1. yttrium cobalt germanide (YCo4Ge6) (I-42m): r2SCAN mean Bader charge (Y) 1.73 e, mean Bader charge (Co) -0.34 e, mean Bader charge (Ge) -0.06 e
2. C4H5O2N3 (P2_1): r2SCAN+rVV10 mean Bader charge (C) 0.83 e, mean Bader charge (H) 0.45 e, mean Bader charge (O) -1.27 e, mean Bader charge (N) -1.02 e
3. Tl3Hg2ZnF9 (P-3m1): r2SCAN mean Bader charge (Tl) 0.90 e, mean Bader charge (Hg) 1.31 e, mean Bader charge (Zn) 1.53 e, mean Bader charge (F) -0.76 e
4. CaZr2N3 (Immm): r2SCAN mean Bader charge (Ca) 1.46 e, mean Bader charge (Zr) 2.08 e, mean Bader charge (N) -1.88 e
5. scandium iridium silicide (Sc2Ir3Si5) (Ibam): r2SCAN mean Bader charge (Sc) 1.66 e, mean Bader charge (Ir) -2.46 e, mean Bader charge (Si) 0.81 e
6. intermetallic ScFeGa3 (Pm-3m): r2SCAN mean Bader charge (Sc) 1.46 e, mean Bader charge (Fe) -0.27 e, mean Bader charge (Ga) -0.40 e
7. Ni3Cu2Zn2 (C2/m): r2SCAN mean Bader charge (Ni) -0.13 e, mean Bader charge (Cu) -0.06 e, mean Bader charge (Zn) 0.25 e
8. Ca2TiPt4Ga3 (P-4m2): r2SCAN mean Bader charge (Ca) 1.44 e, mean Bader charge (Ti) 1.45 e, mean Bader charge (Pt) -1.35 e, mean Bader charge (Ga) 0.36 e